PBEsol run on RaBeCl4 (space group I41/a) finished: volume of the conventional unit cell = 624.5 Å³, number of formula units Z = 4